First-principles data

[GGA-PBE] ReCoCuPb in F-43m (remark: another spin order may be lower): magnetic moment = 2.87 μB/formula unit
[r²SCAN] Y₄MgCu in F-43m, #216: total magnetic moment = 0.41 μB per formula unit